Stillinger-Weber (force field) predicts that HgZn6S7 in R3m, No. 160 has a cell volume per atom of 20 Å3/atom. PET-MAD-S 1.6 (machine-learned potential) gives In3Al2Sb2As3 in R3m, No. 160 a lowest q = 0 optical phonon frequency ν_opt (minus sign if imaginary) of 30.11 cm⁻¹. r2SCAN meta-GGA gives orthorhombic strontium digermanide a me* of 0.44 m_0. r2SCAN meta-GGA predicts that Fe6Ge5 in C2/m, No. 12 has a density of 8.00 g/cc, a decomposition energy (negative if stable) of 103 meV atom⁻¹, an atomization energy per atom of 4.26 eV per atom and a density of states at the Fermi level of 0.42 per eV per atom. HSE06 hybrid DFT gives CaAl2O4 in P21/m (-0.8% biaxial strain in the (001) plane) a longest O–neighbour distance in the first coordination sphere of 1.985 Å and an ε⊥ (normal to the (001) plane) of 0.394 %. r2SCAN+U gives MgMnInO4 in P4122, No. 91 a net spin moment of 0.0 μB/atom. r2SCAN meta-GGA gives calcium thiogallate in Fddd, No. 70 a shear modulus of 27.1 GPa, a Young's modulus E of 68.2 GPa, a Poisson ratio of 0.26, a density of 3.31 g/cc, a bulk modulus −V(∂P/∂V) of 45.7 GPa and an AU of 0.83. r2SCAN with spin–orbit coupling gives hole carriers in BaNbO2N in P4mm, No. 99 a (S²σ/τ)_max at T = 300 K of 69 ×10¹⁰ W/(m K² s), a (S²σ/τ)_max at T = 600 K of 120 ×10¹⁰ W/(m K² s) and a (S²σ/τ)_max at T = 900 K of 150 ×10¹⁰ W/(m K² s).